First-principles data

According to HSE, Sr substituting for La in a-O$_{63.64}$La$_{18.18}$Si$_{18.18}$ (remark: this method missed its lab check; a learned potential made the glass) has a spread (1σ) across sites of the vertical defect level above E$_v$ for charge 0 to -1 of 0.32 eV.